Computed values

## AuBaSeF (space group Cmme, #67)
r²SCAN+rVV10 results
unit cell volume (16 atoms): 369.4 Å³

## NiHf$_{2}$GeSi (space group C2/m, #12)
r2SCAN results
conventional cell volume: 316.1 Å³
number of formula units Z: 4